Q: What does DFT-r2SCAN give for monoclinic InGeF7 in P21, No. 4?
A: The me* at 4° from the ab-plane normal is 0.43 m_0, the me* along b is 0.45 m_0 and the me* (4° from [100]) is 0.47 m_0.

Task: estimate the r2SCAN+rVV10 result for Cs4PbO3 in P21.
Answer: effective mass of electrons along the crystallographic a axis 1.1 m_0, me* along b 5.3 m_0 and out-of-plane (⊥ ab) electron effective mass m* 45 m_0